GLLB-SC predicts that half-Heusler HfPbPt has a hole effective mass mh* harmonically averaged over directions of 0.237 m_e.
DFT (PBEsol) predicts that F7Ga2K [Cmmm] (remark: doubtful) has a hole effective mass mh* harmonically averaged over directions of 3.613 m_e.
rMS-RPBEl predicts that Be2N3P [Cmc21] has a hole effective mass mh* harmonically averaged over directions of 0.969 m_e.
DFT (r2SCAN) predicts that Cd2SeTe3Zn2 [Pmm2] has a hole effective mass mh* harmonically averaged over directions of 0.223 m_e and an energy relative to the ordered Fmm2 structure of 2.716 meV/atom.